First-principles data

With DFT-r2SCAN, we obtain for HfTiCN (space group R3m) an unscreened free-electron (Drude) plasma energy of 6.17 eV, a smallest principal Drude plasma energy ħω_p of 6.09 eV, a lowest bulk plasmon energy of 17.63 eV, a total solar absorptance of an opaque surface of 46 %, a visible transmittance T_vis at a film thickness of 10 nm of 61 % and a width of the hyperbolic region of 0.00 eV.

Calculations on W2Rh9Cu (space group P4/mmm) with DFT-r2SCAN yield an unscreened free-electron (Drude) plasma energy of 5.16 eV, a smallest principal Drude plasma energy ħω_p of 4.22 eV, a lowest bulk plasmon energy of 9.80 eV, a localised surface plasmon Q factor (−ε_1/ε_2) for 633 nm light of 0.04, a total solar absorptance of an opaque surface of 30 % and a visible transmittance T_vis at a film thickness of 10 nm of 7 %.

With r²SCAN+U, we obtain for Sr2ZnFeO6 (space group Fm-3m) an unscreened free-electron (Drude) plasma energy of 2.20 eV, a lowest bulk plasmon energy of 4.65 eV, a transparency bandwidth above the plasmon resonance of 0.00 eV, a localised surface plasmon Q factor (−ε_1/ε_2) for 633 nm light of 0.05, a total solar absorptance of an opaque surface of 65 % and a visible transmittance T_vis at a film thickness of 10 nm of 50 %.

With DFT-r2SCAN, we obtain for Zr12InSn3 (space group P4/mmm) an unscreened free-electron (Drude) plasma energy of 3.39 eV, a smallest principal Drude plasma energy ħω_p of 3.16 eV, a lowest bulk plasmon energy of 15.98 eV, a localised surface plasmon Q factor (−ε_1/ε_2) for 633 nm light of 0.15, a total solar absorptance of an opaque surface of 39 % and a visible transmittance T_vis at a film thickness of 10 nm of 25 %.

Calculations on Fe3Co (space group P4/nmm) with DFT-r2SCAN yield an unscreened free-electron (Drude) plasma energy of 6.28 eV, a smallest principal Drude plasma energy ħω_p of 6.12 eV, a lowest bulk plasmon energy of 7.02 eV, a localised surface plasmon Q factor (−ε_1/ε_2) for 633 nm light of 0.13, a total solar absorptance of an opaque surface of 37 % and a visible transmittance T_vis at a film thickness of 10 nm of 25 %.

With DFT-r2SCAN, we obtain for V3MoB4 (space group Pmm2) an unscreened free-electron (Drude) plasma energy of 4.70 eV, a smallest principal Drude plasma energy ħω_p of 3.93 eV, a localised surface plasmon Q factor (−ε_1/ε_2) for 633 nm light of 0.06, a total solar absorptance of an opaque surface of 42 %, a visible transmittance T_vis at a film thickness of 10 nm of 24 % and a width of the hyperbolic region of 0.00 eV.

Calculations on Ba3Ir2Sn4 (space group C2/m) with DFT-r2SCAN yield an unscreened free-electron (Drude) plasma energy of 2.42 eV, a smallest principal Drude plasma energy ħω_p of 1.72 eV, a lowest bulk plasmon energy of 11.04 eV, a total solar absorptance of an opaque surface of 54 %, a visible transmittance T_vis at a film thickness of 10 nm of 34 % and a width of the hyperbolic region of 0.00 eV.

Calculations on Sm2InGe2 (space group P4/mbm) with DFT-r2SCAN yield an unscreened free-electron (Drude) plasma energy of 3.47 eV, a smallest principal Drude plasma energy ħω_p of 3.18 eV, a lowest bulk plasmon energy of 14.33 eV, a total solar absorptance of an opaque surface of 45 %, a visible transmittance T_vis at a film thickness of 10 nm of 20 % and a width of the hyperbolic region of 0.00 eV.

Calculations on LaAu2Sn (space group Fm-3m) with DFT-r2SCAN yield an unscreened free-electron (Drude) plasma energy of 6.23 eV, a lowest bulk plasmon energy of 12.43 eV, a localised surface plasmon Q factor (−ε_1/ε_2) for 633 nm light of 0.96, a total solar absorptance of an opaque surface of 31 %, a visible transmittance T_vis at a film thickness of 10 nm of 43 % and an absorptive part ε_2 of the interband dielectric function averaged from 800 to 2500 nm of 40.

With DFT-r2SCAN, we obtain for Ti4Al2ON (space group P-3m1) an unscreened free-electron (Drude) plasma energy of 3.06 eV, a smallest principal Drude plasma energy ħω_p of 2.21 eV, a lowest bulk plasmon energy of 15.30 eV, a total solar absorptance of an opaque surface of 46 %, a visible transmittance T_vis at a film thickness of 10 nm of 22 % and a width of the hyperbolic region of 0.00 eV.

With DFT-r2SCAN, we obtain for Nb2V3Ni (space group P6_3/mmc) an unscreened free-electron (Drude) plasma energy of 3.27 eV, a smallest principal Drude plasma energy ħω_p of 3.06 eV, a lowest bulk plasmon energy of 9.81 eV, a total solar absorptance of an opaque surface of 37 %, a visible transmittance T_vis at a film thickness of 10 nm of 14 % and a width of the hyperbolic region of 0.00 eV.

With DFT-r2SCAN, we obtain for ordered Mg1.5Zn3.5Pd (space group R-3m) an unscreened free-electron (Drude) plasma energy of 5.71 eV, a smallest principal Drude plasma energy ħω_p of 5.51 eV, a lowest bulk plasmon energy of 11.18 eV, a localised surface plasmon Q factor (−ε_1/ε_2) for 633 nm light of 0.99, a total solar absorptance of an opaque surface of 24 % and a visible transmittance T_vis at a film thickness of 10 nm of 24 %.

Calculations on CaY3Zr2N6 (space group C2/m) with DFT-r2SCAN yield an unscreened free-electron (Drude) plasma energy of 3.81 eV, a smallest principal Drude plasma energy ħω_p of 3.25 eV, a lowest bulk plasmon energy of 1.46 eV, a transparency bandwidth above the plasmon resonance of 0.70 eV, a total solar absorptance of an opaque surface of 63 % and a visible transmittance T_vis at a film thickness of 10 nm of 75 %.

Calculations on BaPd5Ge2 (space group Immm) with DFT-r2SCAN yield an unscreened free-electron (Drude) plasma energy of 3.93 eV, a smallest principal Drude plasma energy ħω_p of 3.43 eV, a lowest bulk plasmon energy of 12.06 eV, a localised surface plasmon Q factor (−ε_1/ε_2) for 633 nm light of 0.13, a total solar absorptance of an opaque surface of 43 % and a visible transmittance T_vis at a film thickness of 10 nm of 28 %.

Calculations on Ti2NbRh (space group P4/mmm) with DFT-r2SCAN yield an unscreened free-electron (Drude) plasma energy of 4.92 eV, a smallest principal Drude plasma energy ħω_p of 3.43 eV, a lowest bulk plasmon energy of 10.76 eV, a localised surface plasmon Q factor (−ε_1/ε_2) for 633 nm light of 0.21, a total solar absorptance of an opaque surface of 36 % and a visible transmittance T_vis at a film thickness of 10 nm of 22 %.

With DFT-r2SCAN, we obtain for Sr5Rh2Bi (space group I4/mcm) an unscreened free-electron (Drude) plasma energy of 2.09 eV, a smallest principal Drude plasma energy ħω_p of 1.87 eV, a lowest bulk plasmon energy of 10.05 eV, a total solar absorptance of an opaque surface of 56 %, a visible transmittance T_vis at a film thickness of 10 nm of 37 % and a width of the hyperbolic region of 0.00 eV.

Calculations on Sr2Ca2In2N (space group I4_1/amd) with DFT-r2SCAN yield an unscreened free-electron (Drude) plasma energy of 2.44 eV, a smallest principal Drude plasma energy ħω_p of 0.49 eV, a lowest bulk plasmon energy of 10.50 eV, a localised surface plasmon Q factor (−ε_1/ε_2) for 633 nm light of 0.04, a total solar absorptance of an opaque surface of 54 % and a visible transmittance T_vis at a film thickness of 10 nm of 30 %.

With DFT-r2SCAN, we obtain for YCu9Sn2 (space group P4/mbm) an unscreened free-electron (Drude) plasma energy of 3.13 eV, a smallest principal Drude plasma energy ħω_p of 3.05 eV, a lowest bulk plasmon energy of 14.11 eV, a localised surface plasmon Q factor (−ε_1/ε_2) for 633 nm light of 0.32, a total solar absorptance of an opaque surface of 33 % and a visible transmittance T_vis at a film thickness of 10 nm of 18 %.

With DFT-r2SCAN, we obtain for ordered Hf3In0.75Al0.25 (space group P4/mmm) an unscreened free-electron (Drude) plasma energy of 3.20 eV, a smallest principal Drude plasma energy ħω_p of 3.07 eV, a lowest bulk plasmon energy of 14.63 eV, a localised surface plasmon Q factor (−ε_1/ε_2) for 633 nm light of 0.33, a total solar absorptance of an opaque surface of 38 % and a visible transmittance T_vis at a film thickness of 10 nm of 21 %.

Calculations on Sc4CoNi2Rh (space group R-3m) with DFT-r2SCAN yield an unscreened free-electron (Drude) plasma energy of 4.61 eV, a lowest bulk plasmon energy of 13.21 eV, a localised surface plasmon Q factor (−ε_1/ε_2) for 633 nm light of 0.14, a total solar absorptance of an opaque surface of 44 %, a visible transmittance T_vis at a film thickness of 10 nm of 41 % and a width of the hyperbolic region of 0.00 eV.

Calculations on La5SnSb4 (space group I4/m) with r²SCAN+rVV10 yield an unscreened free-electron (Drude) plasma energy of 2.40 eV, a smallest principal Drude plasma energy ħω_p of 2.12 eV, a lowest bulk plasmon energy of 9.73 eV, a total solar absorptance of an opaque surface of 62 %, a visible transmittance T_vis at a film thickness of 10 nm of 45 % and a width of the hyperbolic region of 0.00 eV.

Calculations on Sc6BBi2 (space group Fm-3m) with DFT-r2SCAN yield an unscreened free-electron (Drude) plasma energy of 2.08 eV, a lowest bulk plasmon energy of 14.22 eV, a total solar absorptance of an opaque surface of 53 %, a visible transmittance T_vis at a film thickness of 10 nm of 25 % and an absorptive part ε_2 of the interband dielectric function averaged from 800 to 2500 nm of 21.

Calculations on HfTaIr2 (space group P4/mmm) with DFT-r2SCAN yield an unscreened free-electron (Drude) plasma energy of 6.20 eV, a smallest principal Drude plasma energy ħω_p of 5.63 eV, a lowest bulk plasmon energy of 14.62 eV, a total solar absorptance of an opaque surface of 42 %, a visible transmittance T_vis at a film thickness of 10 nm of 22 % and a width of the hyperbolic region of 0.00 eV.

With DFT-r2SCAN, we obtain for Mg5Ga4Sn (space group P4/mmm) an unscreened free-electron (Drude) plasma energy of 9.47 eV, a smallest principal Drude plasma energy ħω_p of 7.90 eV, a lowest bulk plasmon energy of 13.09 eV, a localised surface plasmon Q factor (−ε_1/ε_2) for 633 nm light of 1.2, a total solar absorptance of an opaque surface of 16 % and a visible transmittance T_vis at a film thickness of 10 nm of 21 %.